1. C12H18Cl4N4Zn (P-1): r2SCAN+rVV10 shifted to the HSE06 gap refractive index at 589 nm for light polarized at 27° to a 1.69, refractive index at 589 nm in a direction 12° from the b axis 1.73, principal refractive index at 589 nm (axis inclined 33° to c) 1.87
2. U2Mo3Si4 (P21/c): r2SCAN meta-GGA B_0 163 GPa
3. ZnGeO3 (zinc metagermanate) (Amm2): r2SCAN meta-GGA clamped-ion dielectric permittivity ε(∞) 3.11, ionic contribution to the dielectric constant 3.38, optical refractive index 1.76, double refraction 0.157, reflectance in the transparent region below the gap 0.076, α_e 6.99 Å³ per formula unit
4. Sr4PtO6 (R-3c), (01-12) surface, ending in half a plane of Sr over O, from the bulk band edges: HSE06 hybrid DFT surface ionization energy 2.5 eV
5. CsCl-type cesium iodide (Pm-3m): r2SCAN shifted to the HSE06 gap with spin–orbit coupling static refractive index n(0) 1.84, clamped-ion dielectric permittivity ε(∞) 3.37, 589 nm refractive index 1.88, Abbe number 26, energy at which direct absorption first reaches 1 per micrometre 4.73 eV, calculated excess of the optical onset over the energy gap 0.01 eV; vs lab value: refractive index 1.7876 (CsCl structure, at 589 nm, 298 K), electronic permittivity 3 (mid-infrared, as embedding medium)
6. Rh2ZnAuBi8 (I4/mmm): PET-OMat-S (machine-learned potential) C44 6.60 GPa, Poisson's ratio (Hill) 0.402, speed of sound (longitudinal, polycrystalline) 2.695 km s⁻¹, transverse sound velocity v_t of the polycrystalline aggregate 1.089 km s⁻¹, Debye temperature from elastic wave velocities 121.8 K
7. Ta2AuZn (P4mm): r2SCAN meta-GGA main component V_zz of the EFG tensor at Zn -2.54 ×10²¹ V/m², η_Q(Zn) 0.00, magnitude of C_Q(Zn) 7.49 MHz, Zn NQR frequency ν_NQR (highest line) 2.25 MHz
8. Bi2CoPdO6 (P21/c): HSE06 hybrid DFT calculated min. direct gap 1.85 eV, calculated band gap including spin-orbit coupling 1.79 eV
9. SrHBr(001) [P4/nmm]/Si(100) [Fd-3m]: r2SCAN+rVV10 with HSE06 band edges valence-band edge of SrHBr above that of Si -2.41 eV, conduction-band edge of SrHBr above that of Si 1.25 eV
10. Na3TcO4 (P2/c): r2SCAN meta-GGA magnetic moment 0.2 μB per atom
11. Ga5P3Se3 (Pmm2): r2SCAN with spin–orbit coupling (remark: The undoped crystal's own electrons and holes change the coefficient by 10 μV/K or more up to 10¹⁸ per cm³ at 900 K, and the second set's often at heavier doping and lower temperature too. Those values hang on the gap, and on giving electrons and holes the same relaxation time. r2SCAN usually makes a gap too narrow. HSE06 gives these bands a gap of 1.58 eV) intrinsic carrier concentration at 600 K 1.2e+15 per cm³, intrinsic carrier concentration at 900 K 7.8e+16 per cm³
12. Pm-3m ScAl3(110) on P21/m ZrS3(001): r2SCAN+rVV10 minimum distance across the interface d_min 2.20 angstrom, dipole-induced potential shift at the interface -1.08 eV
13. Sc4AgInGa2 (R-3m): r2SCAN meta-GGA resistivity × MFP, worst axis 23.2 ×10⁻¹⁶ Ω m²
14. Sc7N (Cmc21): r2SCAN meta-GGA theoretical density 3.15 g/cm^3, formation energy ΔE_cp relative to the most competing phases 49 meV per atom, atomization energy per atom 4.62 eV/atom, Fermi-level density of states 0.55 per eV per atom
15. glassy In2O3–SnO2–ZrO2 (62.6 mol% In2O3, 29.3 mol% SnO2, 8.1 mol% ZrO2): r2SCAN+rVV10 (remark: a learned potential made the glass) harmonic specific heat at 100 K 0.164 J/g·K, harmonic specific heat at 150 K 0.239 J/g·K, harmonic specific heat at 200 K 0.296 J/g·K, harmonic specific heat at 250 K 0.337 J/g·K, harmonic specific heat at room temperature 0.366 J/g·K, harmonic specific heat at 400 K 0.403 J/g·K
16. AlTiTaO6 (P42nm): r2SCAN meta-GGA calculated VBM–CBM gap 2.5 eV